| crystal | symmetry | method | unit-cell volume (Z = 2) [Å³] | volume per atom [Å³] |
|---|---|---|---|---|
| ZrNbB4 | Immm | r2SCAN | 116.8 | 9.730 |